When Mn2 O6 Zr1 (P-31m, No. 162) is calculated with mTASK (remark: not the ground state), the largest local magnetic moment (spin contribution) is 3.112 μ_B.
We ran LC-ωPBE on Si substituting for As in Cs2Sr2PAs (P4mm) (12.5% Si) (remark: doubtful: differences from other cells or methods may come from unequal k-meshes, smearings or other settings) and found that its largest local magnetic moment (spin contribution) is 0.488 μ_B.
When β-O (R-3m, No. 166) is calculated with r2SCAN+D3(BJ), the largest local magnetic moment (spin contribution) is 0.832 μ_B.
We ran AM05 on Ag2 F6 Re1 (P-3m1, No. 164) and found that its largest local magnetic moment (spin contribution) is 2.312 μ_B.
When Bi1 Fe2 O8 Sb1 (Immm, No. 71) (uniaxial ε_[100] = +2.4%, ε⊥ = 0) is calculated with r2SCAN+rVV10, the largest local magnetic moment (spin contribution) is 4.058 μ_B, the strain energy per atom is 7.917 meV/atom and the uniaxial stress (tension positive) is 8.982 GPa.
We ran DD-r2SCANH on C14H24N2NiO15P4 (C2/c, No. 15) (under 1 GPa pressure) and found that its largest local magnetic moment (spin contribution) is 1.802 μ_B.
We ran rev-vdW-DF2 on BaFe2Sb4O14 (C2/c) and found that its largest local magnetic moment (spin contribution) is 3.848 μ_B.
We ran HSE06+D3(BJ) on Mo3 Se6 Te2 V1 (P3m1, No. 156) and found that its largest local magnetic moment (spin contribution) is 1.263 μ_B.
When Fe1 O6 Ru1 Sr1 (P-31c, No. 163) (-4.5% (0001) biaxial strain) is calculated with DFT-PBEsol (remark: doubtful: two programs disagree under PBEsol), the largest local magnetic moment (spin contribution) is 1.735 μ_B and the strain energy per atom is 42.21 meV/atom.
When Cu2 Hf1 Mg2 O8 Si1 (C2/m, No. 12) is calculated with DFT-r2SCAN, the largest local magnetic moment (spin contribution) is 0.671 μ_B.
When Ru substituting for Bi in skippenite (Bi2Se2Te) (R-3m) (1 in 14) is calculated with DFT-r2SCAN (remark: doubtful), the largest local magnetic moment (spin contribution) is 0.561 μ_B.
When Ni4 O8 Sr1 (R-3m, No. 166) is calculated with HSE03, the largest local magnetic moment (spin contribution) is 1.673 μ_B.
When a neutral H interstitial defect (H_i) in Cl6 Ir1 K2 Na1 (I4/m, No. 87) (simulation box of 30 atoms) is calculated with DFT-r2SCAN (remark: doubtful: two programs disagree under PBEsol), the largest local magnetic moment (spin contribution) is 0.602 μ_B.
We ran DFT-HSE06 on Ba2 Cr2 Cu2 S5 Te1 (Pm, No. 6) and found that its largest local magnetic moment (spin contribution) is 3.125 μ_B.
We ran DFT-r2SCAN on Ba1 Fe1 O8 S2 (P-3m1, No. 164) (uniaxial ε_[0001] = +1.5%, ε⊥ = 0) and found that its largest local magnetic moment (spin contribution) is 3.601 μ_B, its strain energy per atom is 0.803 meV/atom and its uniaxial stress (tension positive) is 1.181 GPa.
When Cl12 Re1 Te2 (P-1, No. 2) ([001] axis strained uniaxially by +2.4%) is calculated with PBEsol+SOC, the largest local magnetic moment (spin contribution) is 2.067 μ_B and the maximum absolute site-resolved orbital moment m_orb is 0.078 μ_B.
We ran DFT-r2SCAN on MgVO3 (Cmcm) (+0.8% biaxial strain in the (100) plane) and found that its largest local magnetic moment (spin contribution) is 0.793 μ_B, its strain energy per atom is 1.519 meV/atom and its average of the two in-plane principal stresses (tension taken as positive) is 2.175 GPa.
When Ba2 Fe1 Li1 (R3m, No. 160) is calculated with DFT (LDA), the largest local magnetic moment (spin contribution) is 2.480 μ_B.
We ran DFT-PBEsol on Al1 Co1 Mn2 (F-43m, No. 216) (remark: doubtful) and found that its largest local magnetic moment (spin contribution) is 2.400 μ_B.
When Ni1 O4 Sr3 (Pm-3m, No. 221) (keeping the Sr3PbO4 lattice) is calculated with DFT-PBEsol, the largest local magnetic moment (spin contribution) is 1.509 μ_B.
We ran DFT-PBEsol on Co10 Cu2 Mo1 W3 (P4/mmm, No. 123) (under 7.5 GPa pressure) (remark: doubtful: a reported test of magnetic order or of stability may not show what is said of it) and found that its largest local magnetic moment (spin contribution) is 0.506 μ_B.
When Hf1 O7 Si2 V1 (C2, No. 5) is calculated with PBEsol+SOC, the largest local magnetic moment (spin contribution) is 2.583 μ_B and the maximum absolute site-resolved orbital moment m_orb is 0.049 μ_B.
We ran DFT-HSE06 on Sr4Cr3O10 (I4/mmm) (+1.6% biaxial strain in the (001) plane) (remark: not the ground state) and found that its largest local magnetic moment (spin contribution) is 2.241 μ_B.
When Ga1 Ni1 O3 (110) (R-3, No. 148) (thickness t = 8.0 Å) is calculated with DFT-PBEsol, the largest local magnetic moment (spin contribution) is 0.762 μ_B.